First-principles data

trigonal Rb2GdTmO4 (space group No. 164) | r2SCAN meta-GGA | M_tot (excl. Tm 4f): 0.00 μB per formula unit